Cs2RbSr2Br7 (I4/mmm) | r2SCAN+rVV10 | Rb quadrupolar coupling magnitude: 1.80 MHz | highest zero-field quadrupole resonance frequency of the Rb nuclei: 0.899 MHz | electric field gradient V<sub>zz</sub> at Sr: -1.04 ×10²¹ V/m² | EFG asymmetry parameter η at the Sr site: 0.00 | Sr quadrupolar coupling magnitude: 7.70 MHz | highest zero-field quadrupole resonance frequency of the Sr nuclei: 1.28 MHz
orthorhombic SnMoN<sub>2</sub> (tin molybdenum nitride) (Pca2<sub>1</sub>) | r2SCAN+rVV10 | D<sub>calc</sub>: 7.24 g cm⁻³ | atomization energy per atom: 5.10 eV/atom | N(E<sub>F</sub>): 0.053 per eV per atom
trigonal Hf<sub>5</sub>S<sub>2</sub>Se<sub>6</sub>Te<sub>2</sub> (P3m1), As<sub>Te</sub> center (site 1 of 2), sublattice concentration 1/6 | r2SCAN+D3(BJ) | mean density of states in a window of roughly ±0.4 eV centred on E<sub>F</sub>: 0.128 states/eV per atom
YScTe2 (P-3m1) | r²SCAN | bulk elastic modulus: 65 GPa